| Compound | Symmetry | Method | Volume of the unit cell [Å³] | Number of atoms in the cell |
|---|---|---|---|---|
| K4Si23 | Pm-3n | vdW-DF-cx | 1088 | 54 |